Calculated properties

With r2SCAN with spin–orbit coupling, we obtain for HgZn3O4 in Pmn21 a r2SCAN-calculated gap including spin-orbit effects of 0.08 eV.